At the r2SCAN+rVV10 level, PuAgFrS<sub>3</sub> in Cmcm shows an effective density of valence states at 300 K of 6.3e+19 per cm³, a distance to the next valence band of its spin of 0.22 eV and a distance to the valence top of the other spin of 0.42 eV.
At the r2SCAN+rVV10 level, C6H12Cl4Hg2N4 in Fddd shows an energy above hull of 260 meV/atom, a cohesive energy of 3.83 eV/atom, a density of 3.64 g/cm³ and a formation energy with spin-orbit coupling of -0.247 eV/atom.
According to DFT (r2SCAN), IrRuSi<sub>2</sub> in Cm has a plasma frequency of 4.02 eV, a rms Fermi velocity of 5.20 ×10⁵ m/s, a resistivity times mean free path of 17.4 ×10⁻¹⁶ Ω m², a lowest plasma frequency of 2.81 eV, a highest plasma frequency of 4.99 eV and a resistivity times mean free path along best axis of 11.2 ×10⁻¹⁶ Ω m².
According to PBEsol+DMFT, TaTiGe in P-62m has a calculated band gap of 0.00 eV.